DFT results

With r2SCAN, we obtain for Mn₆N in C2/m, no. 12 a shear modulus G of 68.8 GPa, a Young's modulus E of 163 GPa, a transverse contraction ratio of 0.18, a crystal density of 6.19 g/cc, a bulk modulus B of 85.6 GPa and a universal elastic anisotropy (AU) of 0.13.
With r2SCAN, we obtain for TaNiRuPd in Pmmm, no. 47 a shear modulus G of 120 GPa, a Young's modulus E of 310 GPa, a transverse contraction ratio of 0.29, a crystal density of 13.3 g/cc, a bulk modulus B of 250 GPa and a universal elastic anisotropy (AU) of 0.75.
With r2SCAN, we obtain for BaGa₂TeO₆ in C2/c, no. 15 a shear modulus G of 33.1 GPa, a Young's modulus E of 83.8 GPa, a transverse contraction ratio of 0.26, a crystal density of 5.32 g/cc, a bulk modulus B of 53.8 GPa and a universal elastic anisotropy (AU) of 1.9.
With r2SCAN, we obtain for C15 LaMg2 in Fd-3m a shear modulus G of 22 GPa and a Young's modulus E of 54 GPa.
With r2SCAN, we obtain for Ca₆LaPt₃ in P6₃mc, no. 186 a shear modulus G of 14 GPa and a Young's modulus E of 38 GPa.
Calculations on KCd₄P₃ in R3̄m, no. 166 with r2SCAN+rVV10 yield a shear modulus G of 26 GPa and a Young's modulus E of 66 GPa.
Calculations on In2Rh2O7 in Fd-3m with r2SCAN yield a shear modulus G of 77.9 GPa, a Young's modulus E of 209 GPa, a transverse contraction ratio of 0.34, a crystal density of 7.39 g/cc, a bulk modulus B of 216 GPa and a universal elastic anisotropy (AU) of 0.35.
With r2SCAN, we obtain for LaHg2 in P6/mmm a shear modulus G of 24.5 GPa, a Young's modulus E of 64.4 GPa, a transverse contraction ratio of 0.31, a crystal density of 11.3 g/cc, a bulk modulus B of 50.4 GPa and a universal elastic anisotropy (AU) of 1.3.